DFT results

| Formula | Symmetry | System | Theory | Remark | Work function [eV] |
|---|---|---|---|---|---|
| Hf2ZnC | Cmcm | (010) surface | r²SCAN | - | 4.73 |
| Ca2LaAg2Al7 | R-3m | (0001) surface, ending in Al over Ca | r²SCAN | - | 3.85 |
| NbW₈ | - | (100)-oriented film, ~10 Å thick, outermost W replaced by Ta | vdW-DF-C09 | - | 3.60 |
| FeB-type HfSi(100) slab | - | Hf-terminated, with Si beneath | r²SCAN | - | 2.72 |
| NbPtS₂Se₂ | No. 6 | two-dimensional crystal, 3L | rVV10 | doubtful | 5.27 |
| ErFe₄Al₈(100) slab | No. 139 | Al-terminated, with Al and 4 Fe beneath | r²SCAN | - | 4.36 |
| Hf3NbAl8 | R3m | (01-12) surface, ending in 2 Hf over 2 Al | r²SCAN | - | 3.61 |
| HfPd2Cu | - | (100) film, about 8 Å thick ({110} on the underlying tetragonal axes), with Ni for the outermost Cu | PBEsol | - | 4.38 |
| Ti2TlC | P63/mmc | (10-12) surface | r²SCAN | - | 3.35 |
| W₂FeB₂(110) slab | No. 127 | terminated by a half layer of B, with W₂B₂ beneath | r²SCAN | - | 4.91 |
| CuGeAsSe(10-11) slab | No. 160 | terminated by a half layer of Se, with Ge beneath | r²SCAN | - | 4.62 |
| La₂RhAu(001) slab | No. 11 | - | r²SCAN | - | 2.30 |
| Nb2WTiO8 | Cmmm | (100) surface, 3.4 Å film | PBEsol | - | 5.53 |
| SmCuP2 | I4/mmm | (105) surface, ending in half a plane of P over Cu | r²SCAN | - | 4.19 |
| UNi₂B₂C(001) slab | No. 139 | UC-terminated, with B beneath | r²SCAN | - | 3.23 |
| La4LuON4 | C2/m | (20-1) surface | r2SCAN+rVV10 | - | 2.60 |
| Co₂Ni₃Cu(001) slab | No. 123 | Cu-terminated, with Ni beneath | r²SCAN | - | 4.67 |
| Ag₄Al₃(110) slab | No. 71 | - | r²SCAN | - | 4.53 |
| antiperovskite Tb₃InN(111) slab | - | Tb₃In-terminated, with N beneath | r²SCAN | - | 3.57 |
| half-Heusler MgPtSb | F-43m | (110) surface | r²SCAN | - | 4.41 |
| PtSbSe(001) slab | No. 198 | 12.7 Å thick layer | PBEsol | - | 4.74 |
| Hf₄Ru₃Ir(100) slab | No. 139 | 4.6 Å thick layer | r²SCAN | - | 4.10 |
| KHg(10-1) slab | No. 2 | - | r²SCAN | - | 1.91 |
| PdTe₅(100) slab | No. 10 | 5.1 Å thick layer | r2SCAN+SOC | - | 4.87 |
| RuO₃(0001) slab | No. 182 | terminated by a half layer of O, with Ru beneath | r²SCAN | - | 6.50 |
| SrAg₂Sn₂(112) slab | No. 139 | - | r²SCAN | - | 4.14 |
| NiB4 | R-3m | (11-20) surface, 10.1 Å film | HSE06 | - | 5.17 |
| G-phase MnAl₁₂(111) slab | - | - | r²SCAN | - | 4.26 |
| PdAu2In | I-4m2 | (100) surface, 4.1 Å film | HSE06 | - | 4.66 |
| ScTi₂Sn(001) slab | No. 63 | ScTi₂Sn-terminated, with ScTi₂Sn beneath | r²SCAN | - | 3.78 |
| Pd₂Te(001) slab | No. 139 | 4.1 Å thick layer | PBEsol | - | 4.31 |
| Bi2Sb2S3Te3 | - | Pb substituting for Bi in a sheet, 1 in 4 | PBEsol | doubtful | 5.30 |